Simulation summary

According to r2SCAN+rVV10, orthorhombic Hg₃Te₂S (space group Cmc2₁) has a bulk modulus of 48 GPa. According to r²SCAN, orthorhombic Sr₄NiGa₃ (space group Pmm2) has an ε_2 at 0.5 eV excluding the intraband (Drude) term of 56, an ε_2 at 0.75 eV excluding the intraband (Drude) term of 33, an ε_2 at 1 eV excluding the intraband (Drude) term of 19, an ε_2 at 1.25 eV excluding the intraband (Drude) term of 16, an ε_2 at 1.5 eV excluding the intraband (Drude) term of 18 and an ε_2 at 2 eV excluding the intraband (Drude) term of 11. At the r2SCAN+rVV10 level, triclinic C₉H₆Br₃F₆N₃O₄S₂ (space group P1̄) shows an average atomic basin volume of carbon from Bader analysis of 8.6 Å3, an average atomic basin volume of hydrogen from Bader analysis of 5.8 Å3, an average atomic basin volume of oxygen from Bader analysis of 17.6 Å3, an average atomic basin volume of nitrogen from Bader analysis of 12.3 Å3, an average atomic basin volume of sulfur from Bader analysis of 5.3 Å3 and an average atomic basin volume of bromine from Bader analysis of 34.8 Å3. According to r²SCAN, orthorhombic barium cuprate (space group Cmcm) (calculated at 300 K) has a phonon frequency at which cumulative κ_lat reaches 50% of the total of 49 1/cm and a phonon frequency at which cumulative κ_lat reaches 90% of the total of 166 1/cm. According to r2SCAN with HSE06 band edges, Li incorporated on the Ca sublattice (Li_Ca) in cubic calcium scandate (space group Fd3̄m) has a number of unpaired electrons (q = +1) of 0.00, a number of unpaired electrons (q = 0) of 1 and a number of unpaired electrons (q = -1) of 0.00. According to r²SCAN, orthorhombic La₂ZrO₅ (space group Pnma) (calculated at 300 K) has a phonon frequency at which cumulative κ_lat reaches 50% of the total of 48 1/cm and a phonon frequency at which cumulative κ_lat reaches 90% of the total of 348 1/cm. According to r2SCAN+rVV10, orthorhombic Ga₄SnSe₇ (space group Pmn2₁) has a per-atom electron population of the occupied Ga(4s) states of 1.0, an occupied Ga 4s band centre relative to the VBM of -7.17 eV, a per-atom electron population of the occupied Ga(4p) states of 1.7, a per-atom electron population of the occupied Sn(5s) states of 1.9, an occupied Sn 5s band centre relative to the VBM of -5.47 eV and a per-atom electron population of the occupied Sn(5p) states of 1.7. At the DD-r2SCANH level, monoclinic Ca₅P₈ (space group C2/m) shows a theoretical energy gap of 2.04 eV. According to r2SCAN+rVV10, monoclinic Cs₂Ag₂ThS₄ (space group C2/m) has a theoretical E_g^dir (with SOC) of 1.81 eV. According to r2SCAN+rVV10 with HSE06 band edges, CuZn(110) on top of HfO₂(1̄11) (baddeleyite type) has an E_c − E_F at the interface of 2.00 eV. According to r²SCAN, Mn2Fe3Co2 (space group Cm) has a magnetization M of 2.67 Bohr magnetons per atom. According to r2SCAN+U, β′-lithium nickel phosphate (calculated at 600 K) has a phonon thermal conductivity in the a direction inside one 100 nm grain of 4.0 W m-1 K-1, a phonon thermal conductivity in the b direction inside one 100 nm grain of 3.6 W m-1 K-1 and a c-axis lattice thermal conductivity of a single 100 nm grain of 4.2 W m-1 K-1. According to r2SCAN+rVV10, monoclinic sodium monouranate (space group P2/m) has a bulk modulus of 43 GPa. At the HSE06 + spin-orbit coupling level, p-type conduction in benitoite-type KCaP₃O₉ shows a thermoelectric power at 600 K and a carrier density of 1e+18 cm⁻³ of 769 uV/K, a thermoelectric power at 600 K and a carrier density of 1e+19 cm⁻³ of 571 uV/K, a thermoelectric power at 600 K and a carrier density of 1e+20 cm⁻³ of 372 uV/K and a thermoelectric power at 600 K and a carrier density of 1e+21 cm⁻³ of 172 uV/K. At the r2SCAN+rVV10 on a learned potential's paths level, migration of the Mg interstitial in wurtzite magnesium telluride (space group P6₃mc) (ion charge: 2, path: the easiest) shows an activation barrier for hopping of 0.54 eV. According to r²SCAN, monoclinic Sr₆IrZn₂ (space group P2₁/c) has a μ_0M_s of 0.011 T and a spin polarization at the Fermi level of -3 %.